We ran HSE06 on a vacant magnesium site in monoclinic GeMgN₂ (Cm) (site 2a at 0.25 0 0.75) (remark: further charges may be stable) and found that its ε(2+/0) − E_v is 0.36 eV, its E_c − ε(2+/0) is 2.40 eV, its ε(0/1-) − E_v is 0.68 eV, its E_c − ε(0/1-) is 2.08 eV, its ε(1-/2-) − E_v is 1.77 eV and its E_c − ε(1-/2-) is 0.99 eV.

We ran r²SCAN on YCuPH (P4/nmm) and found that its mean Bader effective charge Q_B of Y is 1.85 e, its mean Bader effective charge Q_B of Cu is 0.17 e, its mean Bader effective charge Q_B of P is -1.32 e and its mean Bader effective charge Q_B of H is -0.71 e.

We ran r²SCAN on monoclinic MoNb₈W₂ (C2/m) and found that its C44 is 45.5 GPa, its C55 is 72.6 GPa, its C66 is 51.5 GPa, its C15 is 6.1 GPa, its C25 is -21.0 GPa and its C35 is 11.3 GPa.

We ran r²SCAN on trigonal BeH₆IrK (P312) and found that its hole effective mass in the ab plane is 1.1 m₀ and its hole mass parallel to the c-axis is 4.4 m₀.

When Sn2As2Te5 (P-3m1) is calculated with r2SCAN with spin–orbit coupling (remark: The undoped crystal's own electrons and holes change the coefficient by 10 μV/K or more up to 10¹⁹ per cm³ at 300 K, up to 10²⁰ at 600 K and up to 10²⁰ at 900 K, and the second set's often at heavier doping and lower temperature too. Those values hang on the gap, and on giving electrons and holes the same relaxation time. r2SCAN usually makes a gap too narrow), the thermoelectric power of the undoped crystal parallel to the a axis at room temperature is 119 uV/K, the thermoelectric power of the undoped crystal parallel to the a axis at 600 K is 71 uV/K, the c-axis Seebeck coefficient α_c (undoped, T = 300 K) is 211 uV/K and the c-axis Seebeck coefficient α_c (undoped, T = 600 K) is 164 uV/K.

When Ca3Ag3Zn2 (Cmcm) is calculated with r²SCAN, the plasma energy is 3.94 eV, the r.m.s. Fermi speed is 5.55 ×10⁵ m/s, the figure of merit ρ_0λ is 19.5 ×10⁻¹⁶ Ω m², the ħω_p,min is 2.71 eV, the ω_p,max is 4.64 eV and the ρ_0λ along the best axis is 14.2 ×10⁻¹⁶ Ω m².

We ran r2SCAN+rVV10 on P2Te4O13 (P21/c) and found that its bulk modulus is 50 GPa.

We ran r2SCAN+U and HSE06 on monoclinic MnO₆Sr₂W (P2₁/c) and found that its high-frequency relative permittivity is 4.28, its ionic part of the relative permittivity is 21.5, its refractive index (RI) is 2.07, its linear birefringence is 0.007, its reflectance in the transparent region below the gap is 0.121 and its electronic polarizability is 16.2 Å³ per formula unit.

When BaAu2 (I41/amd) is calculated with r²SCAN, the interband contribution to ε_2 at 0.5 eV is 11, the interband contribution to ε_2 at 0.75 eV is 21, the interband contribution to ε_2 at 1 eV is 19, the interband contribution to ε_2 at 1.25 eV is 16, the interband contribution to ε_2 at 1.5 eV is 13 and the interband contribution to ε_2 at 2 eV is 16.

We ran r2SCAN+rVV10 on a neutral vacant sulfur site (site 4 of 5) in trigonal Mo₃S₅Se₃Sn (P3m1) (36-atom cell, from the pure elements) (remark: doubtful: the cells may differ in a second way, such as a distortion that only some of them made, so their differences needn't come from the stated change) and found that its formation enthalpy is -0.74 eV.

When monoclinic AlAsGaIn₂P₃ (Cm) is calculated with r²SCAN, the V/N is 23.5 Å^3/atom.

When tetragonal InNi₆Te₂ (I4mm) is calculated with r²SCAN, the DOS at E_F is 0.53 per eV per atom.